Calculated properties

compound  space group  system  theory  remark  result  measured
ZnNiFe4O8  R3m  -  r2SCAN+U and HSE06  -  largest shear thickness coupling k2 0.2 %; largest clamped film e31f 0.21 C/m²; largest harvesting figure 0.32 GPa  -
MgVF6  P4/mmm  ordered, space group P4/mmm, 67% unlike pairs  PBEsol+DMFT  -  largest lasting moment of a d shell in the paramagnet 0.980 μB; largest instantaneous moment of a d shell 1.385 μB  -
Ni2CuZn3  P4/mmm  -  DFT-r2SCAN  -  quadrupole coupling size (Cu) 8.67 MHz; highest NQR line (Cu) 4.33 MHz  -
CoPt2Ni  P4/mmm  -  SevenNet-l3i5 (machine-learned potential)  without LO-TO splitting  highest zone-center phonon 257 cm-1  -
NiAgCu2In2  P3m1  -  PET-OMat-S (machine-learned potential)  -  shear modulus (Hill average) 28.73 GPa; Young's modulus (Hill average) 78.71 GPa; elastic constant C11 163.5 GPa; elastic constant C12 84.89 GPa; elastic constant C13 58.75 GPa; elastic constant C33 175.3 GPa  -
CsKCd2P2  P-3m1  -  r2SCAN+rVV10  -  energy above hull 21 meV/atom; cohesive energy 2.37 eV/atom; density 4.30 g/cm³  -
Cs2IrAgH6  P-3m1  -  DFT-r2SCAN  -  calculated band gap 3.38 eV  -
LiSr3RuO6  R-3c  -  DFT-r2SCAN  -  Neel temperature 72 K; mean field temperature 102 K; Curie Weiss temperature -101 K; magnon bandwidth 18 meV; fastest magnon speed 12 km/s; slowest magnon speed 7.1 km/s  -
TiV3O8  Cm  (010) surface plane, top layer TiV3O8, then TiV3O8  DFT-r2SCAN  -  tensile surface stress averaged over directions 1.2 N/m  -
Fe(SeO4)F  P-1  at T = 600 K  r2SCAN+U  -  lattice thermal conductivity (a) 1.9 W/(m K); lattice thermal conductivity (b) 1.8 W/(m K); lattice thermal conductivity (c) 2.0 W/(m K)  -
Nb3Si2  P4/mbm  -  DFT-r2SCAN  -  volume 15.8 Å³/atom  -
K2MgGeS4  Fddd  -  DFT-HSE06  -  calculated least direct gap 3.97 eV  -
Cd4Be3Si3O12Te  P-43n  -  DFT-HSE06  -  calculated band gap 4.25 eV  -
Mg5NiZn4  P4/mmm  -  DFT-r2SCAN  -  permittivity at 633 nm (ε1) -25; permittivity at 633 nm (ε2) 17  -
AgGaS2  Pmn21  -  DFT-r2SCAN  -  density 4.60 g/cm³  AgGaS2 (I-42d): density 4.7 g/cm³
magnesium telluride  Fm-3m  temperature: 900, bands: hse06, carriers: electrons, doping: 19  strained cells' stresses (r2SCAN+rVV10)  -  longitudinal modulus, as AMSET was given it 99 GPa  -